When Sr2SiO4 in Pnma is calculated with DFT-r2SCAN, the total spin moment per formula unit is 0.00 μB.
When InEuGeH in P3m1 is calculated with DFT-r2SCAN, the total spin moment per formula unit is 7.0 μB.
When PtNb5Hf2 in P4/mmm is calculated with DFT-r2SCAN, the total spin moment per formula unit is 0.00 μB.
When Ga2CuIr2CrTi2 in Fmm2 is calculated with DFT-r2SCAN (remark: another spin order may be lower), the total spin moment per formula unit is 1.94 μB.
We ran DFT-r2SCAN on Cd2AgTeO6 in P1 and found that its total spin moment per formula unit is 0.00 μB.
When Ti15AlO32 in P-4m2 is calculated with r2SCAN+U (remark: the magnetic order is undecided), the total spin moment per formula unit is 1.00 μB.
When CrMn2SbO6 in R3 is calculated with DFT-r2SCAN, the total spin moment per formula unit is 0.00 μB.
We ran PW91 on Ga2Ni2Ce in I4/mmm (remark: doubtful) and found that its total spin moment per formula unit is 0.4 μB.
When Cs3LuCl6 in P21/c is calculated with r2SCAN+rVV10, the total spin moment per formula unit is 0.00 μB.
When Rh6NbZr in Fm-3m is calculated with DFT-r2SCAN, the total spin moment per formula unit is 0.00 μB.
When Ti6ZnN4 in Cmcm is calculated with DFT-r2SCAN, the total spin moment per formula unit is 0.00 μB.
When Bi2NbMn in P-3m1 is calculated with DFT-PBE (remark: another spin order may be lower), the total spin moment per formula unit is 3.79 μB.
We ran DFT-PBEsol on paramontroseite VO2 in Pnma and found that its total spin moment per formula unit is 1.00 μB.
When Fe2Bi5O12 in C2/m is calculated with r2SCAN+U, the total spin moment per formula unit is 0.00 μB.
We ran DFT-r2SCAN on CaCoRuSi2 in I-4m2 and found that its total spin moment per formula unit is 0.00 μB.
When ZnCdAs4 in P21/c is calculated with r2SCAN+rVV10, the total spin moment per formula unit is 0.00 μB.